Computed values

When Sr on Ag's site in AgCd2GaS4 (I-42m) is calculated with r²SCAN with HSE06 band edges, the (0/+) donor level above the valence band is 2.07 eV and the (0/+) donor level below the conduction band is 0.03 eV.

We ran mBEEF on NbLu₃O₇ (Pnma, #62) (remark: doubtful: it includes the strain energy of another functional's geometry) and found that its formation energy is -3.56 eV/atom.

When Al on Si's site in Ge2SiO6 (C2/c) is calculated with r²SCAN with HSE06 band edges (remark: further charges may be stable), the 0–0 transition energy for electron capture starting from charge state 0 is 3.53 eV, the Franck–Condon shift for electron capture at charge 0 is 1.45 eV, the average vibrational quantum for electron capture by a centre of charge 0 is 68 meV, the lower bound on the Huang–Rhys factor S for electron capture in charge state 0 is 21.2, the classical NMP barrier (e⁻ capture, initial charge state 0) is 0.75 eV and the peak emission energy Eem for electron capture at charge 0 (if radiative) is 2.08 eV.

When Mn₂Ta₃ (R-3m, #166) is calculated with SCAN, the near-Fermi-level density of states (DOS, window half-width ≈ 0.2 eV) is 0.516 states/eV per atom.

When Fe₃Zr₂Si (P6₃/mmc, #194) is calculated with r²SCAN, the logarithmic derivative of the magnetic moment with respect to volume is 1.77 and the bulk modulus −V(∂P/∂V) is 145 GPa.

When Ce3AlVS7 (P63) (at 300 K) is calculated with r²SCAN, the phonon thermal conductivity in the a direction inside one 100 nm grain is 1.1 W m⁻¹ K⁻¹, the b-axis lattice thermal conductivity of a single 100 nm grain is 1.1 W m⁻¹ K⁻¹ and the single-grain lattice thermal conductivity κl (c axis, 100 nm grain) is 2.0 W m⁻¹ K⁻¹.

We ran r²SCAN on TiNbCr4 (F-43m) and found that its smallest chromium–chromium separation d_min is 2.43 angstrom, its distance between the nearest niobium and chromium atoms is 2.85 angstrom and its distance between the nearest titanium and chromium atoms is 2.85 angstrom.

We ran r²SCAN+rVV10 on a brownmillerite Ba₂In₂O₅ (100)/tetragonal MgH₂ (110) junction and found that its smallest cross-interface atomic separation is 1.01 angstrom.

We ran r²SCAN on FeNi5Al6 (Cmmm) and found that its C44 is 137 GPa, its C55 is 137 GPa and its C66 is 55.5 GPa.

We ran r²SCAN+U on MnSn(PO4)2 (P21/m) and found that its C44 is 40.7 GPa, its C55 is 38.1 GPa, its C66 is 28.7 GPa, its C15 is 1.9 GPa, its C25 is -3.8 GPa and its C35 is 17.6 GPa.

We ran r²SCAN+rVV10 shifted to the HSE06 gap on C₁₄H₁₂BrClN₂O₄ (P2₁, #4) and found that its 589 nm refractive index along an indicatrix axis inclined at 14° to a is 1.76, its refractive index for 589 nm light polarised parallel to the b-axis is 1.78 and its principal refractive index at 589 nm (axis inclined 12° to c) is 1.82.

We ran r²SCAN+U on KCuF3 (P4/mbm) and found that its net spin moment is 0.00 Bohr magnetons per atom.

When Ce2HfO6 (P-3m1) (-3% uniaxial strain along [0001], other dimensions held) is calculated with SevenNet-0+D3(BJ) (machine-learned potential), the energy relative to the unstrained structure is 9.851 meV per atom and the σ (uniaxial, tension positive) is -8.704 GPa.

When a Zn self-interstitial in ZnAsF₅ (C2/c, #15) is calculated with r²SCAN with HSE06 band edges (remark: further charges may be stable; From another starting structure this defect rearranged the whole cell, so a lower form exists, its energies are upper limits, and its levels may be wrong), the no-phonon line energy for hole trapping by the defect in charge state 0 is 3.41 eV, the Franck–Condon relaxation energy on hole trapping by the 0 charge state is 2.12 eV, the avg. phonon energy (h⁺ capture at q = 0) is 35 meV, the PL peak position for radiative hole capture by the 0 charge state is 1.29 eV and the full width at half maximum of the emission band at 300 K for hole capture at charge 0 is 0.84 eV.

When YbCd2 (P63/mmc) is calculated with r²SCAN, the R(450 nm) is 67 %, the R(550 nm) is 70 %, the R(633 nm) is 72 % and the R(650 nm) is 72 %.

We ran HSE06+SOC on p-type transport in chalcopyrite MgSiN₂ and found that its Seebeck coefficient S at T = 300 K and doping concentration 1e+18 cm⁻³ is 686 uV/K, its Seebeck coefficient S at T = 300 K and doping concentration 1e+19 cm⁻³ is 488 uV/K, its Seebeck coefficient S at T = 300 K and doping concentration 1e+20 cm⁻³ is 296 uV/K and its Seebeck coefficient S at T = 300 K and doping concentration 1e+21 cm⁻³ is 140 uV/K.